Calculated properties

Crystal & Space group & measured & Method & Distance to the convex hull [meV per atom] & Crystal binding energy relative to isolated atoms [eV/atom] & DOS at E$_{F}$ [per eV per atom] & Sommerfeld parameter γ from the bare DOS at E$_{F}$ [mJ/(mol K²)] & ρ$_{calc}$ [g cm⁻³] \\
\hline
TiNb & P4/nmm & Ti0.5Nb0.5 (alloy, Im-3m): Sommerfeld coefficient = 10.76 mJ/(mol K²) (low-temperature specific heat) & r2SCAN meta-GGA & 45 & 5.51 & 1.31 & 6.20 & 6.59 \\
Sc$_{6}$P$_{3}$Se$_{2}$S & C2/m, monoclinic & - & r2SCAN meta-GGA & 13 & 5.41 & 0.38 & 10.7 & 3.99 \\